First-principles data

Ag6Ge2O7 (space group P21)
functional: PET-OMAD-S (machine-learned potential)
cell volume (60 atoms): 854.5 Å³